| Crystal | Symmetry | Theory | Remark | Result |
|---|---|---|---|---|
| MgYAl<sub>4</sub> | Immm, orthorhombic | r2SCAN+rVV10 | - | unit cell volume 236.9 Å³; number of atoms in the cell 12; volume per atom 19.74 Å³ |
| RbCuO<sub>2</sub> | Cmcm, orthorhombic | r2SCAN+U | - | volume of the conventional unit cell 310.6 Å³; number of formula units Z 4 |
| Y2Au2S3O | Pm | r2SCAN meta-GGA | doubtful: it relaxed to a cell whose proportions differ from the given one's by over 8% | volume of the conventional unit cell 179.8 Å³; number of atoms in the cell 8 |
| dialuminum tritelluride | Cc, monoclinic | r2SCAN+rVV10 | - | volume of the conventional unit cell (Z = 4) 634.4 Å³ |
| HfZrGeSiO<sub>8</sub> | I-4, tetragonal | MACE-MPA-0 (machine-learned potential) | - | volume of the unit cell (24 atoms) 250.1 Å³ |
| CaZnO2 | P-4m2 | rigid-ion Morse (force field) | doubtful: it relaxed to a cell whose proportions differ from the given one's by over 8% | unit cell volume 50.53 Å³; number of formula units Z 1; volume per atom 12.63 Å³ |
| A-type yttrium(III) oxide | P-3m1, trigonal | CHGNet 0.3.0 (machine-learned potential) | - | unit-cell volume (5 atoms) 69.38 Å³; volume per atom 13.88 Å³ |
| zinc-blende beryllium monosulfide | F-43m, cubic | r2SCAN+rVV10 | - | unit-cell volume (8 atoms) 114.7 Å³ |
| MgHg3Te4 | P-4m2 | PET-OMat-S (machine-learned potential) | - | unit-cell volume (8 atoms) 290.6 Å³; volume per atom 36.33 Å³ |
| aluminium oxide | R-3, rhombohedral | rigid-ion Morse (force field) | - | cell volume (hexagonal axes) 258.8 Å³; number of formula units Z 6; volume per atom 8.627 Å³ |
| ScCl3 | R-3 | AM05 | it relaxed far from the starting structure | volume of the conventional unit cell (hexagonal axes, Z = 6) 1010 Å³ |
| MgSc2O4 | Cmce | MS1 | - | volume of the unit cell 324.3 Å³; number of atoms in the cell 28 |
| manganese(IV) oxide | I4<sub>1</sub>/amd, tetragonal | r2SCAN+U | - | unit cell volume 122.5 Å³; number of formula units Z 4 |
| In<sub>2</sub>Ga<sub>4</sub>AlP<sub>7</sub> | Imm2, orthorhombic | GFN1-xTB (tight binding) | - | unit cell volume 646.6 Å³; number of formula units Z 2 |
| Sb<sub>6</sub>AlP<sub>4</sub>As<sub>3</sub> | R3m, rhombohedral | MACE-MPA-0 (machine-learned potential) | - | volume of the conventional unit cell (hexagonal axes, Z = 3) 1353 Å³ |
| CsKP<sub>2</sub>S<sub>6</sub> | C2, monoclinic | r2SCAN+rVV10 | - | unit cell volume 542.8 Å³; number of formula units Z 2 |
| Sr<sub>2</sub>ScAlO<sub>6</sub> | Fm-3m, cubic | TM | - | volume of the conventional unit cell 492.5 Å³; number of atoms in the cell 40 |
| 3C-carborundum | - | SCAN | - | unit cell volume 82.42 Å³; number of formula units Z 4 |
| calcium scandium oxide | Fd-3m, cubic | r2SCAN meta-GGA | - | cell volume (Z = 8) 745.4 Å³ |
| BiSbS<sub>3</sub> | R3m, rhombohedral | PBE+D3(BJ) | - | volume of the unit cell (hexagonal axes) 367.1 Å³; number of atoms in the cell 15 |
| zinc-blende cadmium(II) sulfide | F-43m, cubic | DFT-LDA | - | cell volume V (8 atoms) 193.4 Å³ |
| NaAlC | P4/nmm, tetragonal | HSEsol | - | unit-cell volume 78.00 Å³; number of atoms in the cell 6; volume per atom 13.00 Å³ |
| InAlPAs | Pmm2, orthorhombic | r2SCAN meta-GGA | - | unit cell volume (4 atoms) 96.61 Å³ |
| BaPdInGa | R3m, rhombohedral | r2SCAN meta-GGA | - | cell volume V (hexagonal axes, 12 atoms) 324.1 Å³; volume per atom 27.01 Å³ |
| MoSi<sub>4</sub>C<sub>5</sub> | P3m1, trigonal | DFT-LDA | - | unit cell volume 106.3 Å³; number of atoms in the cell 10 |
| V<sub>3</sub>Ti<sub>2</sub>Se<sub>7</sub>Te<sub>3</sub> | P3m1, trigonal | r2SCAN+rVV10 | - | unit cell volume (15 atoms) 342.7 Å³ |
| Co2RhPt2 | I4/mmm | r2SCAN meta-GGA | - | conventional cell volume 135.2 Å³; number of formula units Z 2 |
| IrPt<sub>4</sub>Al<sub>5</sub> | P4/m, tetragonal | PET-MAD-S 1.6 (machine-learned potential) | - | volume of the conventional unit cell (10 atoms) 143.3 Å³ |
| Rb<sub>3</sub>Mn<sub>5</sub>O<sub>12</sub> | P-1, triclinic | r2SCAN meta-GGA | - | cell volume (20 atoms) 277.8 Å³; volume per atom 13.89 Å³ |
| TiHfSiGe | Pmm2, orthorhombic | DFT (PBEsol) | - | volume of the unit cell 130.3 Å³; number of formula units Z 2 |
| Ti<sub>4</sub>AlO<sub>2</sub>S | P-6m2, hexagonal | WC | - | conventional cell volume (8 atoms) 98.86 Å³ |
| Fe<sub>2</sub>CoPd | I4/mmm, tetragonal | DFT (PBE) | - | unit-cell volume 101.3 Å³; number of atoms in the cell 8 |